Bi2O3 in P-421c; HSE06; calculated least direct gap 2.68 eV; vs experiment: band gap 2.58 eV (β, tetragonal)
amorphous Hf50Si50 oxynitride with 50% N; r2SCAN+rVV10 (remark: a learned potential made the glass); density 6.68 g/cm³
orthorhombic RhCuGa2(001) surface in No. 67, a half layer of Ga termination above Rh; r2SCAN; tensile surface stress averaged over directions 1.6 N/m
tetragonal Cs2TiBr4Cl2 in No. 139; PBEsol; lowest optical phonon at the zone centre (negative if imaginary) 30.78 cm⁻¹; mean electronic relative permittivity 3.833; long-wavelength refractive index (mean over directions) 1.958